At the DFT-LDA level, TiCu2Al [Fm-3m] shows a single-crystal elastic constant C44 of 113.8 GPa, a VRH Poisson's ratio of 0.317, a speed of sound (longitudinal, polycrystalline) of 6.203 km s⁻¹, a transverse elastic wave velocity in the polycrystal of 3.212 km s⁻¹ and a θ_D from the mean sound velocity of 457.3 K.
At the HSE level, ordered Sn0.25Si0.75 [P3m1, no. 156] shows a calculated E_g^dir of 0.745 eV.
According to r2SCAN+rVV10, Tl2Au3Se2Br [C2/m, no. 12] has a net spin moment of 0.0 μB/atom.
According to r2SCAN, of the electrons alone, at long wavelengths, NaTe [Cmcm] has a Δn of 1.138 and a real part of the refractive index of 2.657.